* C2H10Cl4CuN2 (P21/c): HSE06 computed minimum direct band gap 2.85 eV
* rubidium potassium fluoride Rb4KF6 (R-3c): r2SCAN magnetization M 0.09 μB/atom
* rubidium strontium zinc sulfide Rb2SrZn2S4 (C2/m): HSE06 computed lowest direct bandgap 3.402 eV
* FeAl(BO3)2 (R-3): r2SCAN+U, with HSE06's ε∞ ε_s 10.6
* potassium aluminum silicide KAlSi (P63/mmc): PBEsol bulk modulus B 34 GPa
* Ba-Mg-Ag-Zn compound BaMgAg2Zn (Imm2): r2SCAN 5p orbital population per Ba atom (occupied states) 6.0, centre of gravity of the occupied Ba 5p states with respect to the Fermi energy -13.88 eV, 4d orbital population per Ag atom (occupied states) 9.9, centre of gravity of the occupied Ag 4d states with respect to the Fermi energy -5.00 eV, 3d orbital population per Zn atom (occupied states) 10, centre of gravity of the occupied Zn 3d states with respect to the Fermi energy -7.45 eV
* Zr-Ni-Sn compound ZrNi4Sn (F-43m), (100) surface, outermost layer half a layer of Zr, subsurface 2 Ni: r2SCAN isotropic part of the surface stress tensor (positive for tension) 1.9 N/m
* lead zirconium titanium oxide Pb3Zr2TiO9 (Cm), CB electrons: r2SCAN+SOC thermoelectric power at 900 K and a carrier density of 1e+18 cm⁻³ -725 μV/K, thermoelectric power at 900 K and a carrier density of 1e+19 cm⁻³ -527 μV/K, thermoelectric power at 900 K and a carrier density of 1e+20 cm⁻³ -335 μV/K, thermoelectric power at 900 K and a carrier density of 1e+21 cm⁻³ -159 μV/K
* TiIr3 (100) on Sb2S3 (100): r2SCAN+rVV10 shortest interfacial contact distance 2.23 Å, potential step due to the interface dipole -0.193 eV
* WHf3S4Se4 (R3m): r2SCAN mass density 6.984 g/cm³, mean nearest-neighbour distance 2.523 Å, lattice parameter a 7.436 Å, unit-cell parameter c 17.33 Å, average of the 6 shortest interatomic distances from the Hf site 2.596 Å
* NaCa2LaS4 (P2/m): HSE06 computed minimum direct band gap 2.55 eV, computed fundamental gap including spin–orbit effects 2.53 eV
* SrCaPt2Zn (Imm2): r2SCAN modulus of the calcium nuclear quadrupole coupling e²Qq/h 2.41 MHz, highest Ca NQR frequency 0.463 MHz, electric field gradient V_zz at Zn 9.50 ×10²¹ V/m², asymmetry parameter of the electric field gradient at Zn 0.65, modulus of the zinc nuclear quadrupole coupling e²Qq/h 28.0 MHz, highest Zn NQR frequency 7.86 MHz